Computed values

## Pb4MgS5 in R-3m, #166
PET-MAD-S 1.6 (machine-learned potential) results
c44: 41.19 GPa
νH: 0.300
longitudinal sound speed in the polycrystalline material: 3.764 km s⁻¹
transverse wave speed cT in a polycrystalline solid: 2.010 km s⁻¹
Debye temperature from elastic wave velocities: 229.0 K

## Pb2CaNBi in P4/mmm
PET-OMat-S (machine-learned potential) results
c44: 22.16 GPa
νH: 0.341
longitudinal sound speed in the polycrystalline material: 2.966 km s⁻¹
transverse wave speed cT in a polycrystalline solid: 1.457 km s⁻¹
Debye temperature from elastic wave velocities: 164.5 K

## CdMg4S4Se in I-4m2, #119
SevenNet-0 (machine-learned potential) results
c44: 27.44 GPa
νH: 0.335
longitudinal sound speed in the polycrystalline material: 5.232 km s⁻¹
transverse wave speed cT in a polycrystalline solid: 2.605 km s⁻¹
Debye temperature from elastic wave velocities: 299.8 K

## MgPtPdSn in F-43m, #216
HSEsol results
c44: 75.92 GPa
νH: 0.369

## Sc5Pt4In in P4/mmm, #123
PET-OMat-S (machine-learned potential) results
c44: 51.16 GPa
νH: 0.333
longitudinal sound speed in the polycrystalline material: 4.111 km s⁻¹
transverse wave speed cT in a polycrystalline solid: 2.056 km s⁻¹
Debye temperature from elastic wave velocities: 257.1 K

## MoIrSi in P-62m, #189
MACE-MPA-0 (machine-learned potential) results
c44: 134.6 GPa
νH: 0.347
longitudinal sound speed in the polycrystalline material: 5.761 km s⁻¹
transverse wave speed cT in a polycrystalline solid: 2.788 km s⁻¹
Debye temperature from elastic wave velocities: 386.9 K

## CoPd3Ni4 in I4/mmm, #139
PBEsol results
c44: 126.8 GPa
νH: 0.314
longitudinal sound speed in the polycrystalline material: 5.662 km s⁻¹
transverse wave speed cT in a polycrystalline solid: 2.950 km s⁻¹
Debye temperature from elastic wave velocities: 428.1 K

## Ga7P3As3Sb in R3m, #160
MACE-MPA-0 (machine-learned potential) results
c44: 32.04 GPa
νH: 0.278
Vickers hardness HV from an empirical formula: 5.320 GPa
longitudinal sound speed in the polycrystalline material: 4.914 km s⁻¹
transverse wave speed cT in a polycrystalline solid: 2.725 km s⁻¹
Debye temperature from elastic wave velocities: 316.9 K

## Au2AlFeO4 in R-3m
PET-OMat-S (machine-learned potential) results
c44: 41.55 GPa
νH: 0.271
longitudinal sound speed in the polycrystalline material: 5.031 km s⁻¹
transverse wave speed cT in a polycrystalline solid: 2.818 km s⁻¹
Debye temperature from elastic wave velocities: 411.9 K

## LiTaOsSi in F-43m, #216
PBEsol results
c44: 144.3 GPa
νH: 0.295
longitudinal sound speed in the polycrystalline material: 5.333 km s⁻¹
transverse wave speed cT in a polycrystalline solid: 2.876 km s⁻¹
Debye temperature from elastic wave velocities: 400.2 K

## Hf3TiC2N2 in P4mm, #99
MACE-MPA-0 (machine-learned potential) results
c44: 168.6 GPa
νH: 0.233
longitudinal sound speed in the polycrystalline material: 6.748 km s⁻¹
transverse wave speed cT in a polycrystalline solid: 3.981 km s⁻¹
Debye temperature from elastic wave velocities: 579.7 K

## In4GaAs2Sb3 in R3m, #160
PBEsol results
c44: 21.08 GPa
νH: 0.295
Vickers hardness HV from an empirical formula: 3.462 GPa
longitudinal sound speed in the polycrystalline material: 3.747 km s⁻¹
transverse wave speed cT in a polycrystalline solid: 2.019 km s⁻¹
Debye temperature from elastic wave velocities: 214.0 K

## BaAg3Si in I4mm, #107
PET-OMAD-S (machine-learned potential) results
c44: 24.98 GPa
νH: 0.353
longitudinal sound speed in the polycrystalline material: 3.592 km s⁻¹
transverse wave speed cT in a polycrystalline solid: 1.713 km s⁻¹
Debye temperature from elastic wave velocities: 203.8 K

## Bi2AsS in R-3m, #166
HSE06 results
c44: 29.17 GPa

## YSc4AlN6 in P-3m1, #164
PET-OMAD-S (machine-learned potential) results
c44: 133.7 GPa
νH: 0.214
longitudinal sound speed in the polycrystalline material: 9.011 km s⁻¹
transverse wave speed cT in a polycrystalline solid: 5.434 km s⁻¹
Debye temperature from elastic wave velocities: 800.1 K

## SnPbSi4CGe5 in R3, #146
PET-OMat-S (machine-learned potential) results
c44: 32.96 GPa
maximum zone-centre vibrational frequency of the computational cell: 577.8 cm^-1
νH: 0.269
longitudinal sound speed in the polycrystalline material: 4.672 km s⁻¹
transverse wave speed cT in a polycrystalline solid: 2.627 km s⁻¹
Debye temperature from elastic wave velocities: 310.6 K

## LiBGeS4 in I-4, #82
PET-MAD-S 1.6 (machine-learned potential) results
c44: 37.84 GPa
νH: 0.252
longitudinal sound speed in the polycrystalline material: 5.436 km s⁻¹
transverse wave speed cT in a polycrystalline solid: 3.131 km s⁻¹
Debye temperature from elastic wave velocities: 386.8 K

## YSc2GaC in P4/mmm, #123
MACE-MPA-0 (machine-learned potential) results
c44: 63.87 GPa
νH: 0.190
longitudinal sound speed in the polycrystalline material: 6.549 km s⁻¹
transverse wave speed cT in a polycrystalline solid: 4.051 km s⁻¹
Debye temperature from elastic wave velocities: 494.2 K

## La3AgAl3Ge2 in P-62m
PET-MAD-S 1.6 (machine-learned potential) results
c44: 48.67 GPa
νH: 0.325
longitudinal sound speed in the polycrystalline material: 4.129 km s⁻¹
transverse wave speed cT in a polycrystalline solid: 2.105 km s⁻¹
Debye temperature from elastic wave velocities: 245.7 K

## Hf2NbGe in P4/mmm, #123
MACE-MPA-0 (machine-learned potential) results
c44: 69.39 GPa
νH: 0.331
longitudinal sound speed in the polycrystalline material: 4.418 km s⁻¹
transverse wave speed cT in a polycrystalline solid: 2.222 km s⁻¹
Debye temperature from elastic wave velocities: 278.1 K

## SrCaO2 in R-3m, #166
PET-OMat-S (machine-learned potential) results
c44: 62.72 GPa
νH: 0.229
longitudinal sound speed in the polycrystalline material: 6.446 km s⁻¹
transverse wave speed cT in a polycrystalline solid: 3.820 km s⁻¹
Debye temperature from elastic wave velocities: 501.4 K

## LaMgBi2 in I4/mmm, #139
PBEsol results
c44: 27.29 GPa
νH: 0.276
longitudinal sound speed in the polycrystalline material: 3.098 km s⁻¹
transverse wave speed cT in a polycrystalline solid: 1.723 km s⁻¹
Debye temperature from elastic wave velocities: 185.8 K

## zircon-type LuAsO4
PBEsol results
c44: 69.12 GPa
maximum zone-centre vibrational frequency of the computational cell: 867.4 cm^-1
νH: 0.309
longitudinal sound speed in the polycrystalline material: 5.821 km s⁻¹
transverse wave speed cT in a polycrystalline solid: 3.058 km s⁻¹
Debye temperature from elastic wave velocities: 436.8 K

## Co2Pt3Ni in P4/mmm
EAM (force field) results
c44: 92.93 GPa
νH: 0.373